First-principles data

LaSeS [P2_1/c], temperature: 300; Boltzmann equation in the hybrid HSE06 (remark: k-mesh untested); orientation-averaged phonon thermal conductivity at 300 K calculated with the HSE06 hybrid functional 2.22 W/m-K; min. principal κ_L (300 K, BTE, HSE06) 2.07 W/m-K; κ_L,max/κ_L,min at 300 K (HSE06, BTE) 1.13